First-principles data

DFT (r2SCAN) gives ZrTiSi4 in Amm2 a states at the Fermi level per eV per atom of its element (Zr 4d) of 0.30, a states at the Fermi level per eV per atom of its element (Ti 3d) of 0.52 and a states at the Fermi level per eV per atom of its element (Si 3p) of 0.065.
DFT (r2SCAN) predicts that La2Pd5Sn in I4mm has a states at the Fermi level per eV per atom of its element (La 5d) of 0.086, a states at the Fermi level per eV per atom of its element (La 4f) of 0.019, a states at the Fermi level per eV per atom of its element (Pd 4d) of 0.044, a states at the Fermi level per eV per atom of its element (Sn 5s) of 0.032 and a states at the Fermi level per eV per atom of its element (Sn 5p) of 0.29.
DFT (r2SCAN) predicts that ScPt2Zn3 in P6/mmm has a states at the Fermi level per eV per atom of its element (Sc 3d) of 1.24, a states at the Fermi level per eV per atom of its element (Pt 5d) of 0.18 and a states at the Fermi level per eV per atom of its element (Zn 3d) of 0.014.
DFT (r2SCAN) gives Na2MgPdH6 in P4/mmm a states at the Fermi level per eV per atom of its element (Pd 4d) of 0.24 and a states at the Fermi level per eV per atom of its element (H 1s) of 0.061.
DFT (r2SCAN) gives NiRh4Ir4 in I4/mmm a states at the Fermi level per eV per atom of its element (Ni 3d) of 1.10, a states at the Fermi level per eV per atom of its element (Rh 4d) of 1.16 and a states at the Fermi level per eV per atom of its element (Ir 5d) of 1.08.
DFT (r2SCAN) gives V4CAs2N in P-3m1 a states at the Fermi level per eV per atom of its element (V 3d) of 1.14, a states at the Fermi level per eV per atom of its element (C 2p) of 0.064, a states at the Fermi level per eV per atom of its element (As 4s) of 0.014, a states at the Fermi level per eV per atom of its element (As 4p) of 0.18 and a states at the Fermi level per eV per atom of its element (N 2p) of 0.13.
DFT (r2SCAN) predicts that La2Rh3PdGe4 in P-4m2 has a states at the Fermi level per eV per atom of its element (La 5d) of 0.74, a states at the Fermi level per eV per atom of its element (La 4f) of 0.081, a states at the Fermi level per eV per atom of its element (Rh 4d) of 0.67, a states at the Fermi level per eV per atom of its element (Pd 4d) of 0.51, a states at the Fermi level per eV per atom of its element (Ge 4s) of 0.041 and a states at the Fermi level per eV per atom of its element (Ge 4p) of 0.48.
DFT (r2SCAN) gives CaMg3Au4 in P4/mmm a states at the Fermi level per eV per atom of its element (Ca 3d) of 0.38 and a states at the Fermi level per eV per atom of its element (Au 5d) of 0.046.